According to r²SCAN+rVV10, Ba3GeS5 (space group Pnma, No. 62) (at 300 K) has a median mean free path of heat-carrying phonons of 24 nm, a κ-weighted median phonon speed of 2.0 km s⁻¹ and a thermal-conductivity-weighted median phonon lifetime of 11 ps.
At the HSE06 hybrid DFT level, AlSiCN (space group Pmn21) shows a calculated Eg^dir of 4.79 eV.
According to HSE06 hybrid DFT, Li on Zn's site next to N on O's site in InGaZnO4 (space group P2/m) (an ordered alloy) (remark: the host may rearrange around Li_Zn–N_O(+6); Li_Zn–N_O(+6) may not be converged; shallow levels aren't counted) has a q_max (most positive stable charge) of 6 e.
According to r2SCAN meta-GGA, CuGa2AsSe2 (space group Cmc2_1, No. 36) has a mean Bader atomic volume of copper of 15.9 Å3, a mean Bader atomic volume of gallium of 16.2 Å3, a mean Bader atomic volume of arsenic of 27.1 Å3 and a mean Bader atomic volume of selenium of 29.8 Å3.